* Mo₂Mn₆C₃ (P3̄m1): r2SCAN meta-GGA magnetic moment 6.62 μB/formula unit
* Ti₂VO₅ (Cmcm): HSE06 hybrid DFT (remark: the magnetic order is undecided) total spin moment 0.00 μB per formula unit
* Hf3Cr2Ga6 (Pmmn): DFT (PBE) net magnetic moment 0.00 μB per formula unit
* Ru5Co2Ni (R-3m): r2SCAN meta-GGA (remark: another spin order may be lower) magnetic moment per formula unit 7.88 μB
* Mg₃ZrNi₈Ga₃Ge (Pm3̄m): r2SCAN meta-GGA (remark: the magnetic order is undecided) net magnetisation per formula unit 0.00 μ_B
* CoPdZrO₆ (Pc): r2SCAN+U (remark: the magnetic order is undecided) total magnetic moment 1.00 μB per formula unit
* Sc₂Ni₂In (P4/mbm): r2SCAN meta-GGA magnetic moment 0.00 μB per formula unit
* Y₅Al₂Sn (I4/mcm): r2SCAN+rVV10 (remark: the magnetic order is undecided) total magnetic moment per formula unit 0.70 μB
* Hf₂Ni₂IrPt₃ (Cmmm): r2SCAN meta-GGA net magnetisation 0.5 μB per formula unit
* Pr₈Si₄O₁₇N₂ (P1): r2SCAN meta-GGA (remark: 4f moments left out) net magnetic moment 0.00 μB/formula unit
* CuIn₂Ge₂N₅ (P1): r2SCAN meta-GGA total magnetic moment per formula unit 0.00 μB
* BaMnRuP₂ (P4/nmm): r2SCAN meta-GGA magnetic moment per formula unit 0.00 μB